First-principles data

TaTiNbMo$_3$ (No. 8) was studied in PBEsol, where its average DOS within approximately ±0.4 eV of the Fermi level equals 0.957 states/eV per atom and its energy relative to the ordered P2/m structure equals -0.071 meV per atom. Within r²SCAN, PbSn$_2$HgTe$_4$ (No. 74) (Imma atomic arrangement with 46% mixed pairs) is found to have an average DOS within approximately ±0.4 eV of the Fermi level of 0.338 states/eV per atom and an energy relative to the ordered P2/m structure of -0.110 meV per atom. Within HSE06, neutral antisite In on the Sn sublattice (In$_{Sn}$) in SnIn$_2$GeP$_4$ (No. 42) (32-atom host supercell) is found to have an average DOS within approximately ±0.4 eV of the Fermi level of 0.109 states/eV per atom. ScW$_2$Fe$_9$ (No. 166) was studied in r²SCAN, where its average DOS within approximately ±0.4 eV of the Fermi level equals 0.645 states/eV per atom, its spin polarization near the Fermi level equals 6.33 % and its largest atomic spin magnetic moment equals 2.639 μB. Neutral antisite Sb on the Sc sublattice (Sb$_{Sc}$) in ScHfSb (No. 129) (24-atom host supercell) was studied in HSE06, where its average DOS within approximately ±0.4 eV of the Fermi level equals 0.631 states/eV per atom. Within optPBE-vdW, Cu$_6$Hf$_2$TaAs$_6$ (No. 162) is found to have an average DOS within approximately ±0.4 eV of the Fermi level of 0.387 states/eV per atom. A neutral O interstitial (O$_{i}$) in cupric chromite (No. 227) (28-atom host supercell) was studied in WC, where its average DOS within approximately ±0.4 eV of the Fermi level equals 0.489 states/eV per atom, its spin polarization near the Fermi level equals 98.00 %, its M$_{tot}$ per cell equals 20 μB and its largest atomic spin magnetic moment equals 2.641 μB. Within HSEsol, MoIr (No. 123) is found to have an average DOS within approximately ±0.4 eV of the Fermi level of 0.394 states/eV per atom. Within PBEsol, WNi$_3$ (No. 59) is found to have an average DOS within approximately ±0.4 eV of the Fermi level of 0.685 states/eV per atom, a Voigt–Reuss–Hill shear modulus of 108.5 GPa, a VRH Young's modulus of 287.7 GPa, a Voigt-Reuss-Hill Poisson ratio ν$_{VRH}$ of 0.326, a polycrystalline P-wave velocity of 5.683 km s⁻¹ and a v$_t$ (polycrystal) of 2.888 km s⁻¹. Within SOGGA, V$_{15}$Co (No. 65) is found to have an average DOS within approximately ±0.4 eV of the Fermi level of 1.460 states/eV per atom. CaPdGa$_{11}$ (No. 2) was studied in PBEsol, where its average DOS within approximately ±0.4 eV of the Fermi level equals 0.357 states/eV per atom. RaSr2Hg6As6 (P-31m) (on the lattice of RaSr2Cd6As6) was studied in MS0, where its average DOS within approximately ±0.4 eV of the Fermi level equals 0.086 states/eV per atom. Within r2SCAN+D3(BJ)-ATM, a neutral O monovacancy (V$_{O}$) (next to 2 Ti) in Sr$_3$TaTi$_2$O$_9$ (No. 164) (30-atom host supercell) is found to have an average DOS within approximately ±0.4 eV of the Fermi level of 0.285 states/eV per atom. ZrTi$_2$ZnIn$_2$ (No. 139) was studied in PBEsol, where its average DOS within approximately ±0.4 eV of the Fermi level equals 0.871 states/eV per atom. Within LDA, P on the O site (P$_{O}$) (site 1 of 3) in gamma-trititanium pentaoxide (1 of 20 replaced) is found to have an average DOS within approximately ±0.4 eV of the Fermi level of 0.645 states/eV per atom. Within PBEsol, TaNiCo$_4$ (No. 216) is found to have an average DOS within approximately ±0.4 eV of the Fermi level of 1.464 states/eV per atom, a spin polarization near the Fermi level of -53.18 %, a Voigt–Reuss–Hill shear modulus of 100.7 GPa, a VRH Young's modulus of 264.8 GPa, a single-crystal elastic constant C11 of 370.2 GPa and a single-crystal elastic constant C12 of 172.6 GPa. Within optB88-vdW, Bi on the Y site (Bi$_{Y}$) (12-fold site) in YSi$_3$ (No. 139) (1 of 8 replaced) is found to have an average DOS within approximately ±0.4 eV of the Fermi level of 0.393 states/eV per atom. MnAu$_5$ (No. 59) was studied in r²SCAN, where its average DOS within approximately ±0.4 eV of the Fermi level equals 0.305 states/eV per atom, its spin polarization near the Fermi level equals -21.13 % and its largest atomic spin magnetic moment equals 4.230 μB. MoNb$_5$N$_6$ (No. 187) was studied in PBEsol, where its average DOS within approximately ±0.4 eV of the Fermi level equals 0.281 states/eV per atom, its Voigt–Reuss–Hill shear modulus equals 193.9 GPa, its VRH Young's modulus equals 490.1 GPa, its single-crystal elastic constant C11 equals 619.6 GPa, its single-crystal elastic constant C12 equals 225.4 GPa and its single-crystal elastic constant C13 equals 194.1 GPa. Fe2Pt3Co7 (C2/m) was studied in PBEsol, where its average DOS within approximately ±0.4 eV of the Fermi level equals 1.073 states/eV per atom, its spin polarization near the Fermi level equals -48.06 %, its Voigt–Reuss–Hill shear modulus equals 112.1 GPa, its VRH Young's modulus equals 290.2 GPa, its largest atomic spin magnetic moment equals 2.762 μB and its Voigt-Reuss-Hill Poisson ratio ν$_{VRH}$ equals 0.294. Within vdW-DF3-opt2, AuAgSn (No. 44) is found to have an average DOS within approximately ±0.4 eV of the Fermi level of 0.364 states/eV per atom. Within r²SCAN, In on the Pd site (In$_{Pd}$) in PdGa$_4$Al (No. 140) (1 of 4 replaced) (remark: doubtful) is found to have an average DOS within approximately ±0.4 eV of the Fermi level of 0.270 states/eV per atom. Mn on the Ni site (Mn$_{Ni}$) in Mg$_2$Sc$_3$Ni$_3$ (No. 193) (1 of 12 replaced) was studied in PBEsol, where its average DOS within approximately ±0.4 eV of the Fermi level equals 0.843 states/eV per atom, its spin polarization near the Fermi level equals -6.10 %, its M$_{tot}$ per cell equals 2.069 μB and its largest atomic spin magnetic moment equals 2.673 μB. Within HSE06, Ta2Ru3VN6 (P-6m2) (on the lattice of Ta2Nb3VN6) is found to have an average DOS within approximately ±0.4 eV of the Fermi level of 0.551 states/eV per atom. Fe substituting for Cr in CrCu7 (Fm-3m) (1 in 4) was studied in r²SCAN, where its average DOS within approximately ±0.4 eV of the Fermi level equals 0.385 states/eV per atom, its spin polarization near the Fermi level equals -25.75 %, its M$_{tot}$ per cell equals 15.6 μB and its largest atomic spin magnetic moment equals 3.565 μB. Within LDA, KReF$_6$ (No. 225) is found to have an average DOS within approximately ±0.4 eV of the Fermi level of 0.531 states/eV per atom, a spin polarization near the Fermi level of 97.78 % and a largest atomic spin magnetic moment of 1.440 μB. Si on the P site (Si$_{P}$) in Li$_2$SrAg$_2$P$_2$ (No. 166) (1 of 8 replaced) was studied in HSE06, where its average DOS within approximately ±0.4 eV of the Fermi level equals 0.107 states/eV per atom. Ru on the Fe site (Ru$_{Fe}$) in MnFeSi$_2$ (No. 123) (1 of 8 replaced) was studied in HSE12s, where its average DOS within approximately ±0.4 eV of the Fermi level equals 0.389 states/eV per atom. Pb substituting for Al in Ti3ZnAl2 (P4/mmm) (1 in 18) was studied in PBEsol, where its average DOS within approximately ±0.4 eV of the Fermi level equals 0.899 states/eV per atom. Within HSE06, Ga$_4$AlBN$_4$Sb$_2$ (No. 8) is found to have an average DOS within approximately ±0.4 eV of the Fermi level of 0.100 states/eV per atom. Co$_6$Ge$_5$Al (No. 65) was studied in HSE06, where its average DOS within approximately ±0.4 eV of the Fermi level equals 0.181 states/eV per atom, its spin polarization near the Fermi level equals 21.87 % and its largest atomic spin magnetic moment equals 1.112 μB. Mg$_7$Sc (No. 139) was studied in TASK, where its average DOS within approximately ±0.4 eV of the Fermi level equals 0.448 states/eV per atom.